| formula | space group | functional | result |
|---|---|---|---|
| Ca2ZnNAs | P21/m | PET-MAD-S 1.6 (machine-learned potential) | volume of the unit cell 195.0 Å³; number of atoms in the cell 10; volume per atom 19.50 Å³ |
| hexagonal In$_3$Rh$_2$Y$_3$ | P-62m | r²SCAN | unit cell volume 182.2 Å³; number of formula units Z 1 |
| rhombohedral Ga$_3$In$_4$As$_7$ | R3m | SevenNet-l3i5+D3(BJ) (machine-learned potential) | volume of the conventional unit cell (hexagonal axes) 1098 Å³; number of atoms in the cell 42; volume per atom 26.14 Å³ |
| tetragonal ThBiNd$_2$LaO$_4$Te | P4mm | HSE | unit-cell volume (Z = 1) 215.6 Å³ |